Calculated properties

Crystal	Space group	Functional	Remark	Result
As2SO2	P1, triclinic	HSE06+D3	-	unit cell volume (Z = 1) 101.7 Å³; volume per atom 20.34 Å³
MgZn3Se4	Pm-3m, cubic	SevenNet-0 (machine-learned potential)	-	cell volume 158.8 Å³; number of atoms in the cell 8
FeCo2Pt5Ni2	P4/mmm, tetragonal	SevenNet-l3i5 (machine-learned potential)	-	volume of the conventional unit cell 131.9 Å³; number of formula units Z 1
Zr2NbMn2	Immm, orthorhombic	BEEF-vdW	-	unit-cell volume (Z = 2) 174.4 Å³
In3Ga5P7Sb	Pm, monoclinic	DFT-PBEsol	-	unit cell volume (16 atoms) 368.2 Å³; volume per atom 23.01 Å³
Fr2TlF4	I4/mmm, tetragonal	DFT (r2SCAN)	-	volume of the conventional unit cell (Z = 2) 339.4 Å³; volume per atom 24.24 Å³
L12 Fe3Pd	Pm-3m, cubic	DFT-PBE	-	volume of the conventional unit cell 52.19 Å³; number of formula units Z 1; volume per atom 13.05 Å³
Y2Si2S7	C2/m, monoclinic	DFT (r2SCAN)	-	unit-cell volume 537.5 Å³; number of atoms in the cell 22
Nb2HfN3	C2/m, monoclinic	PET-MAD-S 1.6 (machine-learned potential)	-	volume of the unit cell 265.7 Å³; number of formula units Z 4; volume per atom 11.07 Å³
Sn4S7Se	P3m1, trigonal	PBE+D3(BJ)	-	unit cell volume 273.5 Å³; number of atoms in the cell 12
Co5PdCu2	R3m, rhombohedral	SevenNet-l3i5 (machine-learned potential)	-	unit cell volume (hexagonal axes, 24 atoms) 283.5 Å³
δ-tungsten mononitride	P-6m2, hexagonal	DFT (r2SCAN)	-	conventional cell volume (2 atoms) 20.36 Å³
Nb5MoSn2	P-4m2, tetragonal	PET-OMAD-S (machine-learned potential)	-	unit cell volume 142.6 Å³; number of atoms in the cell 8; volume per atom 17.82 Å³
ScGeNO2	Imma, orthorhombic	DFT (r2SCAN)	-	volume of the conventional unit cell (20 atoms) 201.0 Å³; volume per atom 10.05 Å³
Ag4Ru5	I4/mmm, tetragonal	DFT-PBEsol	-	volume of the conventional unit cell (18 atoms) 265.8 Å³
Ti2MoGeSi5	Cm, monoclinic	DFT-PBEsol	-	volume of the conventional unit cell 251.6 Å³; number of atoms in the cell 18
ScAu8Zn4	I4/mmm, tetragonal	DFT (r2SCAN)	-	unit cell volume (26 atoms) 447.7 Å³
InGaAl2N4	P3m1, trigonal	SevenNet-0 (machine-learned potential)	-	cell volume 195.5 Å³; number of formula units Z 2; volume per atom 12.22 Å³
Si2Sb2Te	P3m1, trigonal	r2SCAN+rVV10	-	unit-cell volume 418.5 Å³; number of atoms in the cell 15
PtNiCuAl3	P4mm, tetragonal	DFT (LDA)	-	volume of the conventional unit cell 75.57 Å³; number of atoms in the cell 6
AgZrZn2	Amm2, orthorhombic	DFT-PBEsol	-	unit-cell volume (Z = 2) 132.4 Å³; volume per atom 16.55 Å³
SnSiO4	P-1	DFT (r2SCAN)	-	unit-cell volume (36 atoms) 425.2 Å³; volume per atom 11.81 Å³
hcp tin	-	DFT-PBEsol	-	conventional cell volume (2 atoms) 52.51 Å³
Sr2TiSnO6	I4/m, tetragonal	rigid-ion Morse (force field)	doubtful	unit cell volume (20 atoms) 254.7 Å³
PdFePt3Ni3	P-4m2, tetragonal	DFT-PBE	-	cell volume V 107.9 Å³; number of atoms in the cell 8; volume per atom 13.49 Å³
Ta2PdAuAl2	C2/m, monoclinic	hybrid DFT (HSE06)	-	cell volume (Z = 2) 189.8 Å³; volume per atom 15.81 Å³
CsDyGeBr6	P312, trigonal	r2SCAN+rVV10	-	volume of the conventional unit cell 356.7 Å³; number of atoms in the cell 9
RbYMg2Se4	R-3m	r2SCAN+rVV10	-	conventional cell volume (hexagonal axes, Z = 3) 679.7 Å³
Cs2SnO2	P-1, triclinic	r2SCAN+rVV10	-	unit cell volume 273.3 Å³; number of atoms in the cell 10
NaLiSc2F8	Cmmm	DFT (r2SCAN)	-	conventional cell volume (24 atoms) 302.6 Å³; volume per atom 12.61 Å³
SrMg2Sb2O8	R-3, rhombohedral	MACE-MPA-0 (machine-learned potential)	-	volume of the conventional unit cell (hexagonal axes) 546.5 Å³; number of formula units Z 3
Mg4ZnO5	C2/m	hybrid DFT (HSE06)	-	cell volume 187.4 Å³; number of formula units Z 2; volume per atom 9.370 Å³